Calculated properties

Formula  Symmetry  Case  Functional  Remark  Result
AlVO₃  P1̄  -  r2SCAN+U shifted to the HSE06 gap  -  index of refraction at 589 nm for light polarized 53° from the c-axis 2.00; index of refraction at 589 nm for light polarized 39° from the c-axis 2.05; index of refraction at 28° to the b-axis for a wavelength of 589 nm 2.17
Fe5O8  C2/m  -  r2SCAN+U  -  elastic stiffness C46 19.5 GPa
A15 V3Sn  Pm-3n  +1% biaxial strain in the (001) plane  LDA  -  lowest zone-centre optic mode frequency (negative when imaginary) 87.93 cm-1
MnNi₉Al₂  P4/mmm  -  r2SCAN  -  atomic volume 11 Å³ per atom
PbSc₄Te₃  I4/mmm  -  r2SCAN  -  G-modulus 38 GPa; elastic modulus (E) 95 GPa
Sr₂Cu₅Ge₃  Ibam  -  r2SCAN  -  intensity reflection coefficient at 450 nm 45 %; intensity reflection coefficient at 550 nm 57 %; intensity reflection coefficient at 633 nm 62 %; intensity reflection coefficient at 650 nm 62 %
TiTa₂Ru  I4/mmm  -  r2SCAN  -  volume-normalized absorption cross section of a small nanosphere in water (400–700 nm) 11 μm²/μm³; volume-normalized absorption cross section of a small nanosphere in water (700–1350 nm) 4.7 μm²/μm³
LaPdGa3  Cmcm  -  r2SCAN  metallic, and in good metals electrons carry most of the heat  B/G ratio 2.08; longitudinal sound velocity v_L 4.48 km s⁻¹; transverse wave speed c_T 2.42 km s⁻¹; average speed of sound 2.71 km s⁻¹; T_D 298 K; amorphous limit of the lattice thermal conductivity 0.71 W m⁻¹ K⁻¹
alpha-BaAl₂Ge₂  -  -  r2SCAN + spin-orbit coupling  The undoped crystal's own electrons and holes change the coefficient by 10 μV/K or more up to 10²⁰ per cm³ at 300 K, up to 10²⁰ at 600 K and up to 10²⁰ at 900 K, and the second set's often at heavier doping and lower temperature too. Those values, of which some even have their sign reversed, hang on the overlap, and on giving electrons and holes the same relaxation time. r2SCAN can close a real gap. HSE06 gives these bands no gap  Seebeck coefficient α at room temperature without doping -8 μV K⁻¹; Seebeck coefficient α at 600 K without doping -26 μV K⁻¹; Seebeck coefficient α at 900 K without doping -30 μV K⁻¹
LiTlSe₂  I4̄2d  -  r2SCAN+rVV10  -  V_zz(Se) -29.3 ×10²¹ V/m²; asymmetry parameter of the electric field gradient at Se 0.57
Pd₈P  I4/mmm  -  r2SCAN  -  Im ε_inter at ħω = 3 eV 10; Im ε_inter at ħω = 5 eV 5.6
NaLuTe₂  R3̄m  -  r2SCAN+rVV10  -  formation energy from the elements -1.5 eV per atom
Gd₃Si₅/AlSb(001)  -  -  r2SCAN with HSE06 band edges  this method failed a lab check: a barrier's change between two contacts on one III–V crystal; this method failed a lab check: a barrier's change between two nitrides or other such compounds on Si or Ge; 4f levels left out  n-SBH 0.67 eV; p-SBH 0.90 eV
SrGd₂O₄(100)/Y₂Ge₂O₇(100) junction  -  -  r2SCAN+rVV10  -  separation work 1.34 J m-2; minimum atom–atom distance between film and substrate 2.18 Å; interface dipole -2.17 eV
CaHf₂(CN₂)₂N₂  R3̄m  (011̄5) surface plane  r2SCAN  -  surface IE (semilocal DFT) 5.30 eV; surface electron affinity χ from a semilocal functional 2.28 eV
Ba₂MgAu  P4/mmm  -  HSE06  -  elastic modulus C13 15.72 GPa; elastic modulus C33 27.92 GPa; elastic modulus C44 12.88 GPa; Poisson's ratio from the Hill-averaged bulk and shear moduli 0.270; speed of sound (longitudinal, polycrystalline) 2.581 km s⁻¹; polycrystalline shear wave velocity 1.449 km s⁻¹
melt-quenched amorphous B₂₈C₃₅H₃₇ (at.%, 2.288 g/cm3)  -  -  r2SCAN+rVV10  a learned potential made the glass  elastic modulus (E) 292.980 GPa; average coordination number 4.398; average nearest-neighbor bond length 1.615 Å; ΔE_form 0.249 eV per atom; p 22.620 GPa
Sn2Mn3S3Se2  R3m  -  PBEsol+DMFT  -  maximum long-time d-shell magnetic moment in the paramagnetic phase 4.320 Bohr magnetons; instantaneous d-shell moment (maximum over sites) 4.383 Bohr magnetons
La₂Ag₃Ga  Imm2  -  r2SCAN  -  Im ε_inter at ħω = 0.5 eV 80; Im ε_inter at ħω = 0.75 eV 50; Im ε_inter at ħω = 1 eV 37; Im ε_inter at ħω = 1.25 eV 25; Im ε_inter at ħω = 1.5 eV 19; Im ε_inter at ħω = 2 eV 14
Ru6Pd5Ni  Immm  -  mBEEF  doubtful: it includes the strain energy of another functional's geometry  formation energy from the elements 0.3 eV per atom
Li4MnPdO6  C2  -  r2SCAN+U shifted to the HSE06 gap  -  energy at which direct absorption first reaches 1 per micrometre 3.71 eV; theoretical optical absorption onset relative to E_g 0.30 eV; energy at which direct absorption first reaches 10 per micrometre 3.86 eV; direct-transition absorption coefficient α(589 nm) 0.00 per μm; ideal solar cell efficiency for a 0.5 μm thick absorber with direct absorption only 0.5 %
Ag₂B  P6₃/mmc  -  r2SCAN  -  lowest zone-centre optic mode frequency (negative when imaginary) 58.18 cm-1
CeBiO₂Cl₂  P4mm  -  r2SCAN+U  -  magnitude of C_Q(O) 3.27 MHz; highest-frequency O NQR line 0.888 MHz
Cs₂TcCl₂F₄  C2/m  -  r2SCAN+rVV10  -  net magnetic moment μ 0.0 μ_B/atom